When the (111) surface of PuRh3 (Pm-3m) (9.1 Å film) is calculated with DFT (PBEsol), the N(E) within ~0.2 eV of EF is 4.198 states/eV per atom. We ran r2SCAN+SOC on CaCrF6 (Fm-3m) and found that its N(E) within ~0.2 eV of EF is 0.924 states/eV per atom, its maximum local spin moment is 2.006 μ_B and its maximum magnitude of the site-projected orbital moment is 0.123 μ_B. When LaAlTe2 (Pm) is calculated with HSE06+SOC, the undoped Seebeck coefficient at room temperature in the density-of-states scattering model is 847 uV/K, the undoped Seebeck coefficient at 600 K in the density-of-states scattering model is 418 uV/K and the undoped Seebeck coefficient at 900 K in the density-of-states scattering model is 274 uV/K. When orthorhombic Y6RhS4 (Cmcm) is calculated with DFT (r2SCAN), the mean net atomic charge of Y from Bader analysis is 1.60 e, the mean net atomic charge of Rh from Bader analysis is -2.91 e and the mean net atomic charge of S from Bader analysis is -1.68 e. We ran DFT (r2SCAN) on orthorhombic Ba7In3N2 (Cmmm) and found that its formation energy per atom is -0.56 eV/atom. We ran hybrid DFT (HSE06) on W2MoCo3 (Pmm2) (at 6 GPa) and found that its N(E) within ~0.2 eV of EF is 0.601 states/eV per atom. When Ti3SeS (Cmcm) is calculated with DFT (r2SCAN), the volume per atom is 18.4 Å^3/atom. When monoclinic Au8Zn3 (C2/m) is calculated with DFT (r2SCAN), the formation energy per atom is -0.14 eV/atom. We ran DFT (r2SCAN) on tetragonal Mn3Pt4Al (I4/mmm) and found that its mean net atomic charge of Mn from Bader analysis is 0.97 e, its mean net atomic charge of Pt from Bader analysis is -1.25 e and its mean net atomic charge of Al from Bader analysis is 2.08 e. When tetragonal Hf2IrAu (P4/mmm) is calculated with DFT (r2SCAN), the Drude plasma energy ħΩ_p is 5.56 eV, the root mean square (RMS) electron velocity on the Fermi surface is 5.62 ×10⁵ m/s, the ρ0λ product is 9.27 ×10⁻¹⁶ Ω m², the smallest intraband plasma frequency is 2.78 eV, the highest plasma frequency ωp in any direction is 6.52 eV and the figure of merit ρλ along the optimal transport axis is 6.89 ×10⁻¹⁶ Ω m². We ran r2SCAN with HSE06 band edges on F on O's site in HoTaO4 (C2/c) (site 8f at 0.16 0.29 0.66) (remark: 4f levels left out) and found that its (+/0) CTL above the VBM is 4.39 eV and its (+/0) CTL below the CBM is 1.33 eV. When LaCu2Ga (R-3m) is calculated with MACE-MPA-0 (machine-learned potential), the isotropic shear modulus μ (Hill approximation) is 29.28 GPa, the Young's modulus E in the Hill approximation is 76.30 GPa, the C11 is 129.1 GPa, the C12 is 51.41 GPa, the C13 is 39.77 GPa and the C33 is 80.37 GPa. When trigonal TiTa4Nb (P-3m1) is calculated with DFT (r2SCAN), the ε′(633 nm) is -5.3 and the imaginary part of the dielectric constant at a wavelength of 633 nm is 8.0. We ran DFT (r2SCAN) on monoclinic Ca5Ir2 (C2/c) and found that its Ca 3d PDOS at EF (states/eV/Ca atom) is 0.24 and its Ir 5d PDOS at EF (states/eV/Ir atom) is 0.21. We ran r2SCAN+rVV10 shifted to the HSE06 gap on monoclinic (C2H6OS)(CHBr3) (Cc) and found that its refractive index at 589 nm at 34° to the c axis is 1.68, its index of refraction along b at a wavelength of 589 nm is 1.80 and its 589 nm refractive index along an indicatrix axis inclined at 30° to a is 1.82. When rhombohedral MnW3(PO4)6 (R3) is calculated with r2SCAN+U, the E above hull is 16 meV per atom and the density ρ is 4.15 g/cc.